compound; symmetry; theory; result
epsilon-elemental iron; -; PET-MAD-S 1.6 (machine-learned potential); unit-cell volume (2 atoms) 19.67 Å³
gallium monosulfide; P6_3/mmc; r²SCAN+rVV10; "unit-cell volume 71.15 Å³; number of formula units Z 2"
GaHgI4; P-1; LDA; "unit-cell volume 412.8 Å³; number of formula units Z 2; volume per atom 34.40 Å³"
CsCdBr3; P63/mmc; r²SCAN; "unit-cell volume 352.3 Å³; number of atoms in the cell 10"
CGaSc2Ti; P4/mmm; r²SCAN; unit-cell volume (5 atoms) 82.61 Å³
Al5CaP3; P2_1/c; r²SCAN; unit-cell volume (Z = 8) 1467 Å³
F8Pu2Y; C2/m; r²SCAN; unit-cell volume (22 atoms) 371.1 Å³
InB5As2Sb4; P3m1; GGA-PBEsol; "unit-cell volume (12 atoms) 223.4 Å³; volume per atom 18.61 Å³"